Simulation summary

| Crystal | Symmetry | Method | Result |
|---|---|---|---|
| VMnB<sub>8</sub> | P2/m | PET-OMat-S (machine-learned potential) | cell volume V (Z = 1) 74.92 Å³ |
| fingerite (Cu<sub>11</sub>V<sub>6</sub>O<sub>26</sub>) | - | r2SCAN+U | cell volume V 489.8 Å³; number of formula units Z 1 |
| melanothallite (Cu<sub>2</sub>OCl<sub>2</sub>) | - | r2SCAN+U | cell volume V 705.6 Å³; number of formula units Z 8 |
| Sc<sub>3</sub>Ir<sub>2</sub>Ni | P4/mmm | r2SCAN | cell volume V (6 atoms) 98.18 Å³ |